## Ag (111)/HfO2 (−111) (baddeleyite type) stack
r2SCAN+rVV10 with HSE06 band edges results
electron barrier: 1.86 eV

## Eu on GaN(10-10)
r2SCAN with HSE06 band edges results
remark: this method failed its lab check
electron barrier: 1.04 eV
hole barrier: 2.11 eV